Calculated properties

r2SCAN+rVV10 run on MgAu₂S₂ in P-1 finished: conventional cell volume (Z = 16) = 1729 Å³